Task: estimate the DFT-r2SCAN result for Be₂CsSbF₈ in P3̄.
Answer: ¹²¹Sb quadrupole coupling constant 1.26 mm/s